| Crystal | Symmetry | Functional | Remark | Result |
|---|---|---|---|---|
| SnHfO4 | No. 47 | HISS | - | unit cell volume (Z = 2) 145.7 Å³ |
| tetragonal perovskite SrHfO3 | - | r2SCAN | - | unit cell volume (Z = 4) 271.7 Å³ |
| Hg2WMoN4 | No. 187 | AM05 | - | unit cell volume 96.43 Å³; number of formula units Z 1 |
| Ag4SiGeS6 | P1 | AM05 | - | unit cell volume 255.8 Å³; number of atoms in the cell 12; volume per atom 21.31 Å³ |
| Sr3Zn3As4 | No. 220 | r²SCAN+rVV10 | - | unit cell volume 904.8 Å³; number of formula units Z 4 |
| Mg2CoZn2Ag | No. 12 | r²SCAN+rVV10 | - | unit cell volume 185.6 Å³; number of formula units Z 2 |
| Mn2Fe2Ni2Pd | No. 44 | PBEsol | doubtful | unit cell volume 154.8 Å³; number of atoms in the cell 14 |
| Ba2LiMgAu4Zn4 | No. 12 | PBEsol | - | unit cell volume (24 atoms) 517.8 Å³ |
| Nb2GeH2 | No. 139 | PBE | - | unit cell volume 114.1 Å³; number of atoms in the cell 10; volume per atom 11.41 Å³ |
| Zn5SSe4 | R3m | SevenNet-l3i5+D3(BJ) (machine-learned potential) | - | unit cell volume (hexagonal axes) 662.4 Å³; number of formula units Z 3 |
| TiIr2Si2 | No. 164 | r2SCAN | - | unit cell volume (Z = 1) 75.95 Å³; volume per atom 15.19 Å³ |
| Ag3BaS2F | No. 187 | r2SCAN | - | unit cell volume (Z = 1) 154.6 Å³ |
| Hf2TiC3 | No. 164 | PBEsol | - | unit cell volume 68.79 Å³; number of formula units Z 1; volume per atom 11.46 Å³ |
| BaAl2Si2 | I4/mmm | PBEsol | - | unit cell volume (Z = 2) 212.6 Å³ |
| Li9Si2B2 | No. 164 | PBE | - | unit cell volume 174.3 Å³; number of formula units Z 1; volume per atom 13.41 Å³ |
| AgNb2Se4 | No. 166 | r²SCAN+rVV10 | - | unit cell volume (hexagonal axes) 438.7 Å³; number of formula units Z 3; volume per atom 20.89 Å³ |
| delafossite AgAlO2 | No. 166 | HSE06 | - | unit cell volume (hexagonal axes, Z = 3) 132.4 Å³ |
| SrCaSn2O6 | No. 123 | PBE | - | unit cell volume 136.4 Å³; number of formula units Z 1 |
| Mg7CdSi4 | P-43m | SCAN | - | unit cell volume 251.8 Å³; number of formula units Z 1; volume per atom 20.98 Å³ |
| Si3C5 | No. 8 | LDA | - | unit cell volume (Z = 2) 177.7 Å³ |
| Sc2YN3 | No. 139 | PBEsol | - | unit cell volume 147.8 Å³; number of formula units Z 2 |
| BaCaCuAl | R3m | r2SCAN | - | unit cell volume (hexagonal axes) 404.5 Å³; number of formula units Z 3; volume per atom 33.70 Å³ |
| Pt3S5Se | No. 146 | r²SCAN+rVV10 | - | unit cell volume (hexagonal axes) 518.1 Å³; number of formula units Z 3 |
| L12 Pt3Ni | Pm-3m | r2SCAN | - | unit cell volume 57.17 Å³; number of formula units Z 1 |